B₃P₂As [P3m1]
functional: LDA
cell volume V (6 atoms): 71.59 Å³

Na₂BaGeSSe₃ [Cmm2]
functional: PBEsol
volume of the conventional unit cell: 820.5 Å³
number of formula units Z: 4

La2TiWO7Cl2 [P42/m]
functional: r²SCAN
unit cell volume: 857.0 Å³
number of atoms in the cell: 52

Cu2GeSe3 [P31m]
functional: vdW-DF2
unit-cell volume (12 atoms): 303.0 Å³

ZrSnS2Se2 [P-3m1]
functional: HSE06+D3
cell volume: 297.8 Å³
number of atoms in the cell: 12

Au₅Co₃ [P4mm]
functional: EAM (force field)
volume of the unit cell: 117.9 Å³
number of atoms in the cell: 8

Ti₃Se₃SBr₄ [Pm]
functional: r2SCAN+rVV10
volume of the unit cell: 270.8 Å³
number of formula units Z: 1

Sn₃As₂P [C2/m]
functional: SCAN+rVV10
volume of the unit cell: 653.3 Å³
number of atoms in the cell: 24
volume per atom: 27.22 Å³

ZrTi3S8 [R-3m]
functional: SevenNet-0 (machine-learned potential)
conventional cell volume (hexagonal axes, 36 atoms): 747.2 Å³

rock salt titanium mononitride
functional: MEAM (force field)
cell volume (Z = 4): 76.17 Å³

AcRbTe₂ [P6₃/mmc]
functional: r²SCAN
unit cell volume: 352.8 Å³
number of formula units Z: 2

Co₄Mn₃Ge [P4/mmm]
functional: r²SCAN
volume of the conventional unit cell (8 atoms): 91.84 Å³

NiAs-type CrTe [P63/mmc]
functional: r2SCAN+rVV10
unit cell volume: 93.52 Å³
number of atoms in the cell: 4

stannic oxide (SnO₂) [P3₂21]
functional: LDA
unit cell volume (9 atoms): 138.8 Å³
volume per atom: 15.42 Å³

NbIn₂S₂ [R3m]
functional: r2SCAN+rVV10
unit cell volume (hexagonal axes, Z = 3): 327.4 Å³
volume per atom: 21.83 Å³

Mo6CoCu [Pm-3]
functional: WC
unit cell volume (Z = 1): 114.7 Å³